First-principles data

PBEsol run on ordered YSc0.5Ga0.5N2 in R-3m, no. 166, in the Y2ScInN4 lattice finished: calculated band gap = 0.60 eV